Calculated properties

1. orthorhombic PtAg$_4$ (Immm): SevenNet-l3i5 (machine-learned potential) unit cell volume (10 atoms) 175.4 Å³
2. diamond-cubic Ge (Fd-3m): AM05 unit cell volume 183.0 Å³, number of atoms in the cell 8